We ran GFN1-xTB (tight binding) on tetragonal In2PAs (P-4m2) and found that its unit cell volume is 109.0 Å³ and its number of formula units Z is 1.

We ran r2SCAN meta-GGA on HgCd2SnS4 (Cmmm) and found that its unit cell volume is 341.4 Å³, its number of formula units Z is 2 and its volume per atom is 21.34 Å³.

We ran r2SCAN meta-GGA on tetragonal Sc2Ga3 (P4/m) and found that its unit cell volume is 182.6 Å³, its number of atoms in the cell is 10 and its volume per atom is 18.26 Å³.

When B4N3P (Cm) is calculated with r2SCAN-L, the unit cell volume (16 atoms) is 117.1 Å³.

We ran r2SCAN meta-GGA on monoclinic HfSn2TiS8 (C2/m) and found that its unit cell volume is 545.2 Å³ and its number of formula units Z is 2.

When rhombohedral RbTlO2 (R-3m) is calculated with DFT (PBEsol), the unit cell volume (hexagonal axes) is 199.8 Å³ and the number of atoms in the cell is 12.

When Fe3Co2Ni3 (Pm) is calculated with DFT (PBEsol), the unit cell volume (8 atoms) is 85.20 Å³ and the volume per atom is 10.65 Å³.

When TiNi2Si2 (I4/mmm) is calculated with BLYP, the unit cell volume is 136.5 Å³ and the number of formula units Z is 2.

We ran r2SCAN meta-GGA on rhombohedral KCa2InBr6 (R3) and found that its unit cell volume (hexagonal axes, Z = 3) is 1049 Å³ and its volume per atom is 34.96 Å³.

We ran EAM (force field) on hexagonal titanium monoaluminide (P-6m2) and found that its unit cell volume (2 atoms) is 35.23 Å³.

We ran PET-OMat-S (machine-learned potential) on orthorhombic BaAuFeAs2 (F222) and found that its unit cell volume (Z = 4) is 463.3 Å³ and its volume per atom is 23.16 Å³.

When hexagonal niobium diboride is calculated with PET-MAD-S 1.6 (machine-learned potential), the unit cell volume is 27.97 Å³ and the number of formula units Z is 1.

When YTiNb (I4/mmm) is calculated with r2SCAN meta-GGA, the unit cell volume is 286.7 Å³ and the number of formula units Z is 4.

When monoclinic CrNb3Se10 (Cm) is calculated with r2SCAN+rVV10, the unit cell volume is 1254 Å³ and the number of formula units Z is 4.

When SrCa3Au2Zn6 (Pm) is calculated with PET-OMat-S (machine-learned potential), the unit cell volume is 268.8 Å³ and the number of atoms in the cell is 12.

When hexagonal Mn3Ni (P-6m2) is calculated with DFT (PBEsol), the unit cell volume is 41.16 Å³ and the number of atoms in the cell is 4.